DFT results

triclinic Li2NiW2O8 (P-1, #2) (T/K = 300) was studied in r²SCAN+U, where its frequency below which heat is carried in 100 nm grains (50%) equals 79 cm-1 and its frequency below which heat is carried in 100 nm grains (90%) equals 306 cm-1.
Within DFT (r2SCAN), pyrochlore Pt2In2O7 (T/K = 300) is found to have a frequency below which heat is carried in 100 nm grains (50%) of 92 cm-1 and a frequency below which heat is carried in 100 nm grains (90%) of 202 cm-1.
Within DFT (r2SCAN), β-Ba3Y(BO3)3 (T/K = 600) is found to have a frequency below which heat is carried in 100 nm grains (50%) of 46 cm-1 and a frequency below which heat is carried in 100 nm grains (90%) of 172 cm-1.
trigonal AgNiAlF6 (P-31c, #163) (T/K = 600) was studied in r²SCAN+U, where its frequency below which heat is carried in 100 nm grains (50%) equals 61 cm-1 and its frequency below which heat is carried in 100 nm grains (90%) equals 267 cm-1.
tetragonal ReGaSi (P4/nmm, #129) (T/K = 300) was studied in DFT (r2SCAN), where its frequency below which heat is carried in 100 nm grains (50%) equals 129 cm-1 and its frequency below which heat is carried in 100 nm grains (90%) equals 203 cm-1.
Within r²SCAN+rVV10, 1T-ZrS2 (P-3m1) (at 300 K) is found to have a frequency below which heat is carried in 100 nm grains (50%) of 89 cm-1 and a frequency below which heat is carried in 100 nm grains (90%) of 169 cm-1.
perovskite NdRhO3 (Pnma) (at 300 K) was studied in DFT (r2SCAN), where its frequency below which heat is carried in 100 nm grains (50%) equals 89 cm-1 and its frequency below which heat is carried in 100 nm grains (90%) equals 234 cm-1.
CdP2 (I4122) (at 600 K) was studied in DFT (r2SCAN), where its frequency below which heat is carried in 100 nm grains (50%) equals 49 cm-1 and its frequency below which heat is carried in 100 nm grains (90%) equals 135 cm-1.
Within DFT (r2SCAN), MgRuIrO6 (P-31c) (at 300 K) is found to have a frequency below which heat is carried in 100 nm grains (50%) of 105 cm-1 and a frequency below which heat is carried in 100 nm grains (90%) of 241 cm-1.
monoclinic Na4ScSbO6 (C2, #5) (T/K = 600) was studied in DFT (r2SCAN), where its frequency below which heat is carried in 100 nm grains (50%) equals 84 cm-1 and its frequency below which heat is carried in 100 nm grains (90%) equals 280 cm-1.
Within r²SCAN+U, BaCo2Si2O7 (C2/c) (at 300 K) is found to have a frequency below which heat is carried in 100 nm grains (50%) of 43 cm-1 and a frequency below which heat is carried in 100 nm grains (90%) of 177 cm-1.
Within DFT (r2SCAN), orthorhombic SrCaZnP2 (Cmc2_1, #36) (T/K = 300) is found to have a frequency below which heat is carried in 100 nm grains (50%) of 62 cm-1 and a frequency below which heat is carried in 100 nm grains (90%) of 177 cm-1.
monoclinic K2CoF4 (C2/m, #12) (T/K = 300) was studied in r²SCAN+U, where its frequency below which heat is carried in 100 nm grains (50%) equals 77 cm-1 and its frequency below which heat is carried in 100 nm grains (90%) equals 326 cm-1.
Within DFT (r2SCAN), cubic ordered Ga0.75Al0.25N (P-43m, #215) (T/K = 300) is found to have a frequency below which heat is carried in 100 nm grains (50%) of 144 cm-1 and a frequency below which heat is carried in 100 nm grains (90%) of 239 cm-1.
orthorhombic Na2CuScF7 (Pnma, #62) (T/K = 300) was studied in DFT (r2SCAN), where its frequency below which heat is carried in 100 nm grains (50%) equals 57 cm-1 and its frequency below which heat is carried in 100 nm grains (90%) equals 298 cm-1.
orthorhombic Bi2Se3 (Pnma, #62) (T/K = 300) was studied in r²SCAN+rVV10, where its frequency below which heat is carried in 100 nm grains (50%) equals 29 cm-1 and its frequency below which heat is carried in 100 nm grains (90%) equals 98 cm-1.
Within DFT (r2SCAN), rhombohedral TbAl3(BO3)4 (R32, #155) (T/K = 300) is found to have a frequency below which heat is carried in 100 nm grains (50%) of 138 cm-1 and a frequency below which heat is carried in 100 nm grains (90%) of 324 cm-1.
Within DFT (r2SCAN), monoclinic HoMoO4F (P2_1/c, #14) (T/K = 300) is found to have a frequency below which heat is carried in 100 nm grains (50%) of 56 cm-1 and a frequency below which heat is carried in 100 nm grains (90%) of 332 cm-1.
monoclinic NaP2 (C2/m, #12) (T/K = 300) was studied in DFT (r2SCAN), where its frequency below which heat is carried in 100 nm grains (50%) equals 100 cm-1 and its frequency below which heat is carried in 100 nm grains (90%) equals 459 cm-1.
hexagonal RbYTe2 (P6_3/mmc, #194) (T/K = 600) was studied in r²SCAN+rVV10, where its frequency below which heat is carried in 100 nm grains (50%) equals 52 cm-1 and its frequency below which heat is carried in 100 nm grains (90%) equals 108 cm-1.